{"formula": "K3 N2 Na1 O6", "sg": "P3̄m1", "xc": "DFT (r2SCAN)", "mean electron mass [m_e]": 9.40}
{"formula": "rubidium zinc phosphate", "sg": "P2₁", "xc": "DFT (r2SCAN)", "bulk over shear modulus": 2.07, "longitudinal sound speed [km/s]": 4.24, "transverse sound speed [km/s]": 2.30, "mean sound speed [km/s]": 2.57, "Debye temperature [K]": 308, "minimum lattice thermal conductivity [W/(m K)]": 0.80}